First-principles data

According to r²SCAN+rVV10, the silver cadmium aluminum sulfide AgCd2AlS4 (I-42m, No. 121) has a total spin moment per formula unit of 0.00 μB. According to r²SCAN+rVV10, AuGeTe (P3m1) has a total spin moment per formula unit of 0.00 μB. At the HSE level, Ga2SiS (I-42d, No. 122) shows a total spin moment per formula unit of 0.00 μB. At the r²SCAN+U level, SrFe2(PO4)2 (P21/c) shows a total spin moment per formula unit of 0.00 μB. According to r²SCAN, the sodium antimonide NaSb (P4/mmm, No. 123) has a total spin moment per formula unit of 0.00 μB. At the r²SCAN level, the barium calcium cobalt oxide Ba3CaCo2O6 (Cm, No. 8) shows a total spin moment per formula unit of 0.00 μB. At the r²SCAN+rVV10 level, Y12Ni6Pb intermetallic (Im-3, No. 204) (remark: the magnetic order is undecided) shows a total spin moment per formula unit of 1.73 μB. According to HSE, the barium chromium osmium oxide Ba2CrOsO6 (P-6m2, No. 187) has a total spin moment per formula unit of 0.00 μB. According to r²SCAN+rVV10, the strontium gallium oxide Sr3Ga2O6 (P21, No. 4) has a total spin moment per formula unit of 0.00 μB. At the r²SCAN level, the rhenium iron phosphide ReFeP (Pnma, No. 62) shows a total spin moment per formula unit of 0.00 μB. According to r²SCAN+U, HgCo2O4 (Fd-3m) has a total spin moment per formula unit of 0.00 μB. At the r²SCAN level, the manganese iridium sulfide Mn2IrS4 (P4122, No. 91) shows a total spin moment per formula unit of 0.00 μB. According to r²SCAN, the sodium uranium molybdenum oxide Na4UMo4O16 (I41/a, No. 88) has a total spin moment per formula unit of 0.00 μB. According to r²SCAN, NbCoP2 (P63/mmc) has a total spin moment per formula unit of 0.00 μB. At the HSEsol level, Ga2Cu2Li4Cs4Se5S3 (C2, No. 5) shows a total spin moment per formula unit of 0.00 μB. At the r²SCAN level, MnCa2GeO5 (Cm, No. 8) (remark: another spin order may be lower) shows a total spin moment per formula unit of 1.67 μB.